Computed values

Task: estimate the Boltzmann equation in the hybrid HSE06 result for RuSn (P2₁3, #198) (temperature: 300).
Answer: HSE06-BTE ⟨κl⟩ at 300 K 7.41 W/m-K, phonon thermal conductivity κph in the direction where it is lowest, from the Boltzmann equation with HSE06 at 300 K 7.41 W/m-K, κph anisotropy ratio (max/min, 300 K, HSE06-BTE) 1.00, avg. phonon linewidth/frequency (300 K, BTE, HSE06) 0.70 % and off-diagonal share of the lattice thermal conductivity at 300 K in an HSE06 BTE calculation 2.00 %